At the r2SCAN+U shifted to the HSE06 gap level, F₆MnSr (Fm3̄m) shows an absorption threshold for vertical transitions at α = 10 μm⁻¹ of 6.61 eV, a direct optical absorption coefficient α at λ = 589 nm of 0.00 per μm and an ideal solar cell efficiency η (thickness L = 0.5 μm, direct absorption) of 0.0 %.
According to r2SCAN shifted to the HSE06 gap, La₃O₁₂Sb₅ (I4̄3m) has an absorption threshold for vertical transitions at α = 10 μm⁻¹ of 4.34 eV, a direct optical absorption coefficient α at λ = 589 nm of 0.00 per μm and an ideal solar cell efficiency η (thickness L = 0.5 μm, direct absorption) of 0.0 %.
At the r2SCAN+rVV10 shifted to the HSE06 gap level, Cl₆Fr₂RbTl (Fm3̄m) shows an absorption threshold for vertical transitions at α = 10 μm⁻¹ of 4.45 eV, a direct optical absorption coefficient α at λ = 589 nm of 0.00 per μm and an ideal solar cell efficiency η (thickness L = 0.5 μm, direct absorption) of 0.0 %.
According to r2SCAN shifted to the HSE06 gap, Ba₂O₆ReSr (R3̄) has an absorption threshold for vertical transitions at α = 10 μm⁻¹ of 1.41 eV and an ideal solar cell efficiency η (thickness L = 0.5 μm, direct absorption) of 19.0 %.
At the r2SCAN shifted to the HSE06 gap level, F₇Li₂Rb₂Sr (C2/m) shows an absorption threshold for vertical transitions at α = 10 μm⁻¹ of 1.01 eV and an ideal solar cell efficiency η (thickness L = 0.5 μm, direct absorption) of 27.5 %.
At the r2SCAN shifted to the HSE06 gap level, ordered Mg₀.₇₅Zn₀.₂₅S (P4̄3m) shows an absorption threshold for vertical transitions at α = 10 μm⁻¹ of 5.06 eV, a direct optical absorption coefficient α at λ = 589 nm of 0.00 per μm and an ideal solar cell efficiency η (thickness L = 0.5 μm, direct absorption) of 0.0 %.
According to r2SCAN+rVV10 shifted to the HSE06 gap, AuBr₃Fr (I4/mmm) has an absorption threshold for vertical transitions at α = 10 μm⁻¹ of 0.94 eV, a direct optical absorption coefficient α at λ = 589 nm of 38 per μm and an ideal solar cell efficiency η (thickness L = 0.5 μm, direct absorption) of 26.8 %.
At the r2SCAN shifted to the HSE06 gap level, potassium hexafluorobismuthate (Ia3̄) shows an absorption threshold for vertical transitions at α = 10 μm⁻¹ of 5.86 eV, a direct optical absorption coefficient α at λ = 589 nm of 0.00 per μm and an ideal solar cell efficiency η (thickness L = 0.5 μm, direct absorption) of 0.0 %.
According to r2SCAN+rVV10 shifted to the HSE06 gap, Rb2AgAuCl6 (I4/mmm) has an absorption threshold for vertical transitions at α = 10 μm⁻¹ of 1.06 eV and an ideal solar cell efficiency η (thickness L = 0.5 μm, direct absorption) of 24.8 %.
According to r2SCAN shifted to the HSE06 gap, Mg2SiO4 (Fd-3m) has an absorption threshold for vertical transitions at α = 10 μm⁻¹ of 7.84 eV, a direct optical absorption coefficient α at λ = 589 nm of 0.00 per μm and an ideal solar cell efficiency η (thickness L = 0.5 μm, direct absorption) of 0.0 %.
At the r2SCAN+rVV10 shifted to the HSE06 gap level, Pb3P2S8 (P213) shows an absorption threshold for vertical transitions at α = 10 μm⁻¹ of 3.42 eV, a direct optical absorption coefficient α at λ = 589 nm of 0.00 per μm and an ideal solar cell efficiency η (thickness L = 0.5 μm, direct absorption) of 3.3 %.
At the r2SCAN+rVV10 shifted to the HSE06 gap level, Br₆Fr₂LiY (Fm3̄m) shows an absorption threshold for vertical transitions at α = 10 μm⁻¹ of 5.63 eV, a direct optical absorption coefficient α at λ = 589 nm of 0.00 per μm and an ideal solar cell efficiency η (thickness L = 0.5 μm, direct absorption) of 0.0 %.
According to r2SCAN shifted to the HSE06 gap with spin–orbit coupling, NbS₄Tl₃ (I4̄3m) has an absorption threshold for vertical transitions at α = 10 μm⁻¹ of 3.19 eV, a direct optical absorption coefficient α at λ = 589 nm of 0.00 per μm and an ideal solar cell efficiency η (thickness L = 0.5 μm, direct absorption) of 4.0 %.